Calculated properties

According to r²SCAN, TiVP (Pnma) has a Ti 3d PDOS at EF (states/eV/Ti atom) of 0.60, a V 3d PDOS at EF (states/eV/V atom) of 0.56 and a P 3p PDOS at EF (states/eV/P atom) of 0.055.
According to r2SCAN with HSE06 band edges, Sn-site B in SnCaSr (Pnma, #62) has a ZPL position for hole capture by a center of charge -1 of 0.45 eV, a dFC (hole capture, initial charge state -1) of 0.16 eV, an avg. phonon energy (h⁺ capture at q = -1) of 18 meV, a Huang–Rhys factor (lower bound) for hole capture in the -1 charge state of 9.0, a classical barrier ΔEb for non-radiative hole capture in the -1 charge state of 0.13 eV and a PL peak position for radiative hole capture by the -1 charge state of 0.29 eV.
At the GGA-PBEsol level, CrVC (P3m1, #156) shows a lowest zone-center optical phonon frequency (negative if imaginary) of 264.8 cm-1.
According to r2SCAN+U, Ba2CaCuNi2F14 (C2/c) has an average volume of barium atoms by Bader partitioning of 23.2 Å^3, an average volume of calcium atoms by Bader partitioning of 11.2 Å^3, an average volume of copper atoms by Bader partitioning of 9.0 Å^3, an average volume of nickel atoms by Bader partitioning of 7.0 Å^3 and an average volume of fluorine atoms by Bader partitioning of 13.1 Å^3.
According to DFT-LDA, cesium hexafluorogermanate (Cs2GeF6) (Fm-3m, #225) has a CBM effective mass of 0.59 m_0.
At the r2SCAN+U level, SrFeC2O6 (P-1, #2) shows a heat of formation of -2.06 eV/atom.
According to r2SCAN+rVV10, Sn3SeS3 (P21/m) has a K/G of 1.61, a vl of 3.09 km/s, a transverse wave speed cT of 1.80 km/s, a Debye velocity of 2.00 km/s, a T_Debye of 200 K and a minimum lattice contribution to the thermal conductivity of 0.42 W/(m K).
At the HSE level, Mo5Fe4NaO20 (P-1, #2) shows a calculated band-gap energy of 1.11 eV.
According to r²SCAN, CaMg8Ag4 (I4/mmm) has an interband imaginary permittivity ε″ at 0.5 eV of 164, an interband imaginary permittivity ε″ at 0.75 eV of 58, an interband imaginary permittivity ε″ at 1 eV of 37, an interband imaginary permittivity ε″ at 1.25 eV of 19, an interband imaginary permittivity ε″ at 1.5 eV of 13 and an interband imaginary permittivity ε″ at 2 eV of 8.1.
According to r²SCAN, V6PdPtSi4 (Pm, #6) has an atomic volume of 13.4 Å³ per atom.
According to r²SCAN, Sn2Zn2Mg2La (R-3m, #166) has a shear modulus of 29.6 GPa, a Young's modulus of elasticity of 75.6 GPa, a Poisson's coefficient ν of 0.28, a D_calc of 5.76 g cm⁻³, a bulk modulus B of 56.1 GPa and a universal anisotropic index of 2.3.
At the PET-OMat-S (machine-learned potential) level, Sn2La4Ca2ON (I4/mmm, #139) shows an atomic volume of 25.4 Å³ per atom.